DFT results

[PET-OMat-S (machine-learned potential)] InAl2BN4 (P2/m): volume of the unit cell = 75.51 Å³, number of formula units Z = 1
[DFT (r2SCAN)] Ga4PBi2Sb (I-42m): volume of the unit cell = 445.4 Å³, number of formula units Z = 2
[vdW-DF-cx] monoclinic Cd₄N₆ICl (C2): volume of the unit cell (24 atoms) = 347.1 Å³
[r2SCAN+rVV10] orthorhombic Rh₂RuTe₆ (Pnnm): volume of the unit cell = 423.7 Å³, number of formula units Z = 2
[DFT (r2SCAN)] YF3 (P63/mmc): volume of the unit cell = 92.32 Å³, number of formula units Z = 2, volume per atom = 11.54 Å³
[AM05] orthorhombic MoPt (Pmma): volume of the unit cell = 59.03 Å³, number of atoms in the cell = 4, volume per atom = 14.76 Å³
[PET-MAD-S 1.6 (machine-learned potential)] TaIr2Cu (I4/mmm): volume of the unit cell = 116.7 Å³, number of formula units Z = 2, volume per atom = 14.59 Å³
[SevenNet-l3i5 (machine-learned potential)] monoclinic Mg₂Ti₃O₈ (C2/m): volume of the unit cell (Z = 2) = 290.1 Å³
[DFT-PBEsol] tetragonal Ti₂Pd₃Ag (P4mm): volume of the unit cell (6 atoms) = 91.63 Å³
[DFT (r2SCAN)] monoclinic KLiCdO₂ (C2/m): volume of the unit cell (Z = 4) = 305.0 Å³
[DFT (LDA)] Ge2InSbS5 (R3m): volume of the unit cell (hexagonal axes, 27 atoms) = 564.3 Å³
[OFR2] CaCuSb2 (P4/nmm): volume of the unit cell = 185.9 Å³, number of atoms in the cell = 8
[DFT (r2SCAN)] orthorhombic WNi₁₀Cu₆Al (Pmm2): volume of the unit cell (Z = 1) = 200.9 Å³, volume per atom = 11.16 Å³
[PET-OMat-S (machine-learned potential)] orthorhombic Ca₂FeO₃ (Immm): volume of the unit cell (12 atoms) = 159.3 Å³
[DFT-PBEsol] orthorhombic TiRuCN (Pmm2): volume of the unit cell (4 atoms) = 38.44 Å³, volume per atom = 9.610 Å³
[r2SCAN+D3(BJ)] Pt4S5Te3 (Pm): volume of the unit cell = 249.8 Å³, number of formula units Z = 1, volume per atom = 20.82 Å³